Computed values

Within r2SCAN+U+rVV10, KCu2FeCl6 (P-1) is found to have a computed bandgap energy of 0.00 eV.

The (10-10) surface of Mg6PtGa2 (P-62m) (13.4 Å film) was studied in r²SCAN, where its work function Φ equals 3.86 eV.